{"formula": "A15 Ta3Au", "xc": "HSE06", "min. optical phonon freq. at Γ (imag. as negative) [cm^-1]": 80.45}
{"formula": "La3MnGa5O14 (10-10)", "sg": "No. 150", "case": "O-terminated, with La beneath, from the bulk band edges", "xc": "r²SCAN+U", "VBM depth below vacuum [eV]": 6.60}
{"formula": "YFe2C2", "sg": "No. 70", "xc": "r²SCAN", "K_0 [GPa]": 236}
{"formula": "ScIBr", "sg": "No. 11", "xc": "r²SCAN+rVV10", "electron band mass [m0]": 2.40}